With HSE06 + SOC, we obtain for holes in Ba1 Ga1 Nb1 O5 (C2/c) a Seebeck coefficient α for a doping density of 1e+18/cm³ at 300 K of 709 uV/K, a Seebeck coefficient α for a doping density of 1e+19/cm³ at 300 K of 510 uV/K, a Seebeck coefficient α for a doping density of 1e+20/cm³ at 300 K of 313 uV/K and a Seebeck coefficient α for a doping density of 1e+21/cm³ at 300 K of 125 uV/K.